CsCuPdF5 (Imma) was studied in r2SCAN, where its conduction-band density-of-states effective mass equals 10 m_e, its conduction band effective density of states Nc at room temperature equals 8e+20 cm^-3, its CB1–CB2 separation within the CBM spin channel equals 0.95 eV, its effective mass of holes equals 1.3 m_e, its DOS effective mass m*_DOS (holes) equals 2.4 m_e and its valence band effective density of states Nv at room temperature equals 9.1e+19 cm^-3.

Within r²SCAN+rVV10, C6H12MgO14P2 (P-1) is found to have a conduction-band density-of-states effective mass of 6.6 m_e, a conduction band effective density of states Nc at room temperature of 4.3e+20 cm^-3, an energy of the next conduction band above the lowest one of 0.30 eV, an effective mass of holes of 9.7 m_e, a DOS effective mass m*_DOS (holes) of 7.4 m_e and a valence band effective density of states Nv at room temperature of 5e+20 cm^-3.

Sr3Ga2ZrO8 (P-3m1, No. 164) was studied in r2SCAN, where its conduction-band density-of-states effective mass equals 0.47 m_e, its conduction band effective density of states Nc at room temperature equals 8.1e+18 cm^-3, its energy of the next conduction band above the lowest one equals 0.68 eV, its effective mass of holes equals 6.5 m_e, its DOS effective mass m*_DOS (holes) equals 9.4 m_e and its valence band effective density of states Nv at room temperature equals 7.2e+20 cm^-3.

Within r2SCAN, Ac(OH)2Br (P21/m) is found to have a conduction-band density-of-states effective mass of 0.34 m_e, a conduction band effective density of states Nc at room temperature of 4.9e+18 cm^-3, an energy of the next conduction band above the lowest one of 0.27 eV, an effective mass of holes of 1.9 m_e, a DOS effective mass m*_DOS (holes) of 2.4 m_e and a valence band effective density of states Nv at room temperature of 9.3e+19 cm^-3.

Within r²SCAN+rVV10, C8H12F6N3P (P-1, No. 2) is found to have a conduction-band density-of-states effective mass of 7.2 m_e, a conduction band effective density of states Nc at room temperature of 4.9e+20 cm^-3, an energy of the next conduction band above the lowest one of 0.06 eV, a DOS effective mass m*_DOS (holes) of 21 m_e, a valence band effective density of states Nv at room temperature of 2.4e+21 cm^-3 and a splitting of the top two valence bands of 0.22 eV.

disilver dichromate (C2/m, No. 12) was studied in r2SCAN, where its conduction-band density-of-states effective mass equals 4.6 m_e, its conduction band effective density of states Nc at room temperature equals 2.5e+20 cm^-3, its energy of the next conduction band above the lowest one equals 0.16 eV, its effective mass of holes equals 1.9 m_e, its DOS effective mass m*_DOS (holes) equals 5.7 m_e and its valence band effective density of states Nv at room temperature equals 3.4e+20 cm^-3.

NaMgVCl6 (P-31c, No. 163) was studied in r²SCAN+U, where its conduction-band density-of-states effective mass equals 3.0 m_e, its conduction band effective density of states Nc at room temperature equals 1.3e+20 cm^-3, its CB1–CB2 separation within the CBM spin channel equals 0.00 eV, its energy separation to the opposite-spin conduction band minimum equals 1.24 eV, its effective mass of holes equals 6.0 m_e and its DOS effective mass m*_DOS (holes) equals 6.6 m_e.

Within r2SCAN, Li2Mg2(SO4)3 (Pbcn, No. 60) is found to have a conduction-band density-of-states effective mass of 0.58 m_e, a conduction band effective density of states Nc at room temperature of 1.1e+19 cm^-3, an energy of the next conduction band above the lowest one of 0.76 eV, an effective mass of holes of 4.1 m_e, a DOS effective mass m*_DOS (holes) of 4.2 m_e and a valence band effective density of states Nv at room temperature of 2.2e+20 cm^-3.

Within r²SCAN+rVV10, Tl2PbI4 (C2/m, No. 12) is found to have a conduction-band density-of-states effective mass of 0.27 m_e, a conduction band effective density of states Nc at room temperature of 3.4e+18 cm^-3, an energy of the next conduction band above the lowest one of 0.91 eV, an effective mass of holes of 0.46 m_e, a DOS effective mass m*_DOS (holes) of 0.47 m_e and a valence band effective density of states Nv at room temperature of 8e+18 cm^-3.

Within r²SCAN+rVV10, Li2InGaTe4 (I-4, No. 82) is found to have a conduction-band density-of-states effective mass of 1.1 m_e, a conduction band effective density of states Nc at room temperature of 2.8e+19 cm^-3, an energy of the next conduction band above the lowest one of 0.03 eV, an effective mass of holes of 0.69 m_e, a DOS effective mass m*_DOS (holes) of 0.76 m_e and a valence band effective density of states Nv at room temperature of 1.7e+19 cm^-3.

Tl2ThI2Br4 (C2/m, No. 12) was studied in r²SCAN+rVV10, where its conduction-band density-of-states effective mass equals 2.2 m_e, its conduction band effective density of states Nc at room temperature equals 8.1e+19 cm^-3, its energy of the next conduction band above the lowest one equals 0.06 eV, its effective mass of holes equals 2.3 m_e, its DOS effective mass m*_DOS (holes) equals 6.2 m_e and its valence band effective density of states Nv at room temperature equals 3.9e+20 cm^-3.

Within r²SCAN+rVV10, Gd3CBr5 (P-1, No. 2) is found to have a conduction-band density-of-states effective mass of 5.4 m_e, a conduction band effective density of states Nc at room temperature of 3.1e+20 cm^-3, a CB1–CB2 separation within the CBM spin channel of 0.18 eV, an effective mass of holes of 1.7 m_e, a DOS effective mass m*_DOS (holes) of 2.8 m_e and a valence band effective density of states Nv at room temperature of 1.2e+20 cm^-3.

Rb2Zn3Se4 (Ibam, No. 72) was studied in r²SCAN+rVV10, where its conduction-band density-of-states effective mass equals 0.22 m_e, its conduction band effective density of states Nc at room temperature equals 2.5e+18 cm^-3, its energy of the next conduction band above the lowest one equals 0.83 eV, its effective mass of holes equals 1.7 m_e, its DOS effective mass m*_DOS (holes) equals 4.6 m_e and its valence band effective density of states Nv at room temperature equals 2.5e+20 cm^-3.

Fr2KTbI6 (Fm-3m, No. 225) was studied in r²SCAN+rVV10, where its conduction-band density-of-states effective mass equals 5.3 m_e, its conduction band effective density of states Nc at room temperature equals 3.1e+20 cm^-3, its energy of the next conduction band above the lowest one equals 0.00 eV, its effective mass of holes equals 1.6 m_e, its DOS effective mass m*_DOS (holes) equals 6.2 m_e and its valence band effective density of states Nv at room temperature equals 3.9e+20 cm^-3.

CAS2 (P-1, No. 2) was studied in r2SCAN, where its conduction-band density-of-states effective mass equals 0.49 m_e, its conduction band effective density of states Nc at room temperature equals 8.5e+18 cm^-3, its energy of the next conduction band above the lowest one equals 1.92 eV, its effective mass of holes equals 8.9 m_e, its DOS effective mass m*_DOS (holes) equals 9.7 m_e and its valence band effective density of states Nv at room temperature equals 7.5e+20 cm^-3.

Within r2SCAN, SrCdF4 (I4_1/a, No. 88) is found to have a conduction-band density-of-states effective mass of 0.53 m_e, a conduction band effective density of states Nc at room temperature of 9.7e+18 cm^-3, an energy of the next conduction band above the lowest one of 3.29 eV, an effective mass of holes of 4.0 m_e, a DOS effective mass m*_DOS (holes) of 11 m_e and a valence band effective density of states Nv at room temperature of 9.6e+20 cm^-3.

Na5OI2Br (Immm, No. 71) was studied in r²SCAN+rVV10, where its conduction-band density-of-states effective mass equals 0.34 m_e, its conduction band effective density of states Nc at room temperature equals 4.9e+18 cm^-3, its energy of the next conduction band above the lowest one equals 2.39 eV, its effective mass of holes equals 6.7 m_e, its DOS effective mass m*_DOS (holes) equals 6.6 m_e and its valence band effective density of states Nv at room temperature equals 4.2e+20 cm^-3.

Cs5PS4Cl2 (Amm2, No. 38) was studied in r²SCAN+rVV10, where its conduction-band density-of-states effective mass equals 1.5 m_e, its conduction band effective density of states Nc at room temperature equals 4.6e+19 cm^-3, its energy of the next conduction band above the lowest one equals 0.86 eV, its effective mass of holes equals 3.8 m_e, its DOS effective mass m*_DOS (holes) equals 11 m_e and its valence band effective density of states Nv at room temperature equals 8.6e+20 cm^-3.

Within r2SCAN, Dy(SO4)F (Pnma, No. 62) is found to have a conduction-band density-of-states effective mass of 2.2 m_e, a conduction band effective density of states Nc at room temperature of 8.3e+19 cm^-3 and an energy of the next conduction band above the lowest one of 0.00 eV.

SrCu2F8 (I-4) was studied in r2SCAN, where its conduction-band density-of-states effective mass equals 16 m_e, its conduction band effective density of states Nc at room temperature equals 1.6e+21 cm^-3, its energy of the next conduction band above the lowest one equals 0.01 eV, its effective mass of holes equals 48 m_e, its DOS effective mass m*_DOS (holes) equals 28 m_e and its valence band effective density of states Nv at room temperature equals 3.8e+21 cm^-3.

Cs2AgLuF6 (Fm-3m) was studied in r2SCAN, where its conduction-band density-of-states effective mass equals 0.52 m_e, its conduction band effective density of states Nc at room temperature equals 9.3e+18 cm^-3, its energy of the next conduction band above the lowest one equals 2.42 eV, its effective mass of holes equals 3.5 m_e, its DOS effective mass m*_DOS (holes) equals 19 m_e and its valence band effective density of states Nv at room temperature equals 2.1e+21 cm^-3.

Within r2SCAN, Li3CuO2 (Ibam, No. 72) is found to have a conduction-band density-of-states effective mass of 1.3 m_e, a conduction band effective density of states Nc at room temperature of 3.8e+19 cm^-3, an energy of the next conduction band above the lowest one of 0.06 eV, an effective mass of holes of 0.94 m_e, a DOS effective mass m*_DOS (holes) of 1.2 m_e and a valence band effective density of states Nv at room temperature of 3.1e+19 cm^-3.

Within r²SCAN+rVV10, ZnAt2 (P4_2/nmc, No. 137) is found to have a conduction-band density-of-states effective mass of 0.16 m_e, a conduction band effective density of states Nc at room temperature of 1.5e+18 cm^-3, an energy of the next conduction band above the lowest one of 1.42 eV, an effective mass of holes of 1.0 m_e, a DOS effective mass m*_DOS (holes) of 4.2 m_e and a valence band effective density of states Nv at room temperature of 2.2e+20 cm^-3.

Within r2SCAN, Li2Ag4P6O18·2H2O (P-1, No. 2) is found to have a conduction-band density-of-states effective mass of 0.59 m_e, a conduction band effective density of states Nc at room temperature of 1.1e+19 cm^-3, an energy of the next conduction band above the lowest one of 1.78 eV, an effective mass of holes of 14 m_e, a DOS effective mass m*_DOS (holes) of 11 m_e and a valence band effective density of states Nv at room temperature of 9.2e+20 cm^-3.